When Ca2P2O7 (C2/m) is calculated with MACE-MPA-0 (machine-learned potential), the unit cell volume (Z = 2) is 296.6 Å³ and the volume per atom is 13.48 Å³. When GaAlP2Te6Se2 (P1) is calculated with HSE06 hybrid DFT, the cell volume is 389.8 Å³, the number of formula units Z is 1 and the volume per atom is 32.49 Å³. When Zn5La (Cmmm) is calculated with r2SCAN meta-GGA, the cell volume (12 atoms) is 228.2 Å³. When Cu4CsS3 (P4/mmm) is calculated with DFT (PBEsol), the cell volume (Z = 1) is 144.4 Å³ and the volume per atom is 18.04 Å³.